Simulation summary

At the r²SCAN level, Zr3Pd3Sb4 (space group I-43d) (at 600 K) shows a phononic part of the thermal conductivity of 1.1 W/(m K), an isotopically pure lattice thermal conductivity of 1.1 W/(m K), a phonon thermal conductivity κ_ph in grains of size 100 nm of 0.92 W/(m K), a phonon thermal diffusivity D_ph of 0.56 mm²/s, an isochoric volumetric heat capacity of 1.96 MJ/(m³ K) and a heat-capacity-weighted relative anharmonic linewidth (% of phonon frequency) of 2.5.
At the r²SCAN level, tetragonal BaMoO4 (at 300 K) shows a phononic part of the thermal conductivity of 2.6 W/(m K), an isotopically pure lattice thermal conductivity of 2.6 W/(m K), a phonon thermal conductivity κ_ph in grains of size 100 nm of 2.1 W/(m K), a phonon thermal diffusivity D_ph of 1.3 mm²/s, an isochoric volumetric heat capacity of 1.91 MJ/(m³ K) and a heat-capacity-weighted relative anharmonic linewidth (% of phonon frequency) of 2.4.
According to r²SCAN, CuGaTeS (space group Cc) (at 600 K) has a phononic part of the thermal conductivity of 3.6 W/(m K), an isotopically pure lattice thermal conductivity of 3.6 W/(m K), a phonon thermal conductivity κ_ph in grains of size 100 nm of 2.0 W/(m K), a phonon thermal diffusivity D_ph of 2.0 mm²/s, an isochoric volumetric heat capacity of 1.80 MJ/(m³ K) and a heat-capacity-weighted relative anharmonic linewidth (% of phonon frequency) of 5.0.
At the r²SCAN level, InZr3F15 (space group R-3c) (at 300 K) shows an a-axis phonon thermal conductivity κ_ph of 2.3 W/(m K), a LTC along the b-axis of 2.3 W/(m K) and a phonon thermal conductivity parallel to c of 3.2 W/(m K).